Simulation summary

a-Ni-Si (39 at.% Si, balance Ni) / r²SCAN (remark: a learned potential made the glass; this method failed its lab check) / total thermal conductivity (600 K): 8.88 W/(m K)
a-Ni-Si-Mg (19 at.% Si and 12 at.% Mg, balance Ni) / r²SCAN (remark: a learned potential made the glass; this method failed its lab check) / total thermal conductivity (600 K): 14.8 W/(m K)